DFT results

compound  symmetry  functional  result
GeSb$_{4}$S$_{7}$  No. 164  DFT-LDA  calculated direct gap E$_{g}$,dir 0.356 eV
ZnCrHf$_{2}$  No. 123  r²SCAN  electric field gradient (EFG) V$_{zz}$ at hafnium nuclei 0.80 ×10²¹ V/m²; Hf-site field-gradient asymmetry parameter 0.00; absolute value of eQV_zz/h at the hafnium nucleus 65.3 MHz; highest zero-field quadrupole resonance frequency of the Hf nuclei 14.0 MHz; electric field gradient (EFG) V$_{zz}$ at chromium nuclei 1.29 ×10²¹ V/m²; Cr-site field-gradient asymmetry parameter 0.00
RhZrHf  No. 129  r²SCAN  density of states at the Fermi energy 0.69 per eV per atom
KNa2H3Cl6  C2/m  PET-OMAD-S (machine-learned potential)  mean atomic volume 25.2 Å³ per atom